Simulation summary

CeN2H2 (P2_1/m) by r2SCAN+rVV10 → magnetic moment 0.00 μB/formula unit
manganese aluminum arsenide Mn3AlAs3 (P3m1) by r2SCAN+rVV10 (remark: the magnetic order is undecided) → magnetic moment 0.00 μB/formula unit
SrLa4Co2 (P-1) by r²SCAN → magnetic moment 0.00 μB/formula unit
CuSi2P3 (Cc) by r²SCAN → magnetic moment 0.00 μB/formula unit
HfMnSi2 (Pmn21) by GGA-PBEsol (remark: another spin order may be lower) → magnetic moment 0.99 μB/formula unit
sodium vanadium phosphide Na8VP4 (Fd-3m) by GGA-PBE → magnetic moment 1.00 μB/formula unit
CaPoF6 (Pmn21) by HSE → magnetic moment 0.00 μB/formula unit
Pt2InSn intermetallic (P-6m2) by r²SCAN → magnetic moment 0.00 μB/formula unit
osmium aluminum silicide Os3Al4Si (P4/mmm) by r²SCAN → magnetic moment 0.00 μB/formula unit
TaSI2 (C2/m) by HSE06+D3 → magnetic moment 0.00 μB/formula unit
ZnBeO2 (Pna21) by r²SCAN → magnetic moment 0.00 μB/formula unit
MgHf3Mo intermetallic (P3) by r²SCAN → magnetic moment 0.00 μB/formula unit
lithium strontium phosphide LiSrP (P6_3/mmc) by GGA-PBE → magnetic moment 0.00 μB/formula unit
uranium cobalt germanide UCo2Ge2 (I4/mmm) by r²SCAN → magnetic moment 0.29 μB/formula unit
Ti2VGa intermetallic (Cmcm) by GGA-PBEsol → magnetic moment 0.00 μB/formula unit
KZrBi (P4/nmm) by r²SCAN (remark: the magnetic order is undecided) → magnetic moment 0.00 μB/formula unit
cesium calcium chloride Cs2CaCl4 (I4/mmm) by r²SCAN → magnetic moment 0.00 μB/formula unit
ruthenium tantalum oxide RuTaO4 (I4_1md) by SCAN → magnetic moment 1.00 μB/formula unit
hafnium zirconium nitride Hf4ZrN5 (I4/m) by r²SCAN → magnetic moment 0.00 μB/formula unit
CdCl2-type nickel(II) iodide (R-3m) by revPBE+D3 (remark: D3 may have made this false; in its own antiferromagnetic order) → magnetic moment 0.00 μB/formula unit
NaIr(SO4)2 (C2/m) by r²SCAN → magnetic moment 0.00 μB/formula unit
Zr2IrAl3 intermetallic (R-3m) by r²SCAN → magnetic moment 0.00 μB/formula unit
Y2B3C2 (Cmmm) by r²SCAN → magnetic moment 0.00 μB/formula unit
strontium aluminum silicide Sr3Al2Si2 (Immm) by GGA-PBEsol → magnetic moment 0.00 μB/formula unit
MnFePtPd intermetallic (Pmmm) by TPSS (remark: not the ground state) → magnetic moment 7.40 μB/formula unit
KBCN (Cc) by r²SCAN → magnetic moment 0.00 μB/formula unit
NaCl-type scandium antimonide by r2SCAN+rVV10 → magnetic moment 0.00 μB/formula unit
SnVS3Se (P3m1) by optB86b-vdW (remark: another spin order may be lower) → magnetic moment 1.07 μB/formula unit
Ca2Ir3O8 (R-3m) by r²SCAN (remark: the magnetic order is undecided) → magnetic moment 0.99 μB/formula unit
LaRh3Al2 intermetallic (P6/mmm) by GGA-PBE → magnetic moment 0.00 μB/formula unit
barium zirconium manganese oxide Ba2ZrMnO6 (Fm-3m) by MS-B86bl (remark: not the ground state) → magnetic moment 3.0 μB/formula unit
CaFe3ZnAl intermetallic (P2/m) by GGA-PBEsol (remark: another spin order may be lower) → magnetic moment 5.46 μB/formula unit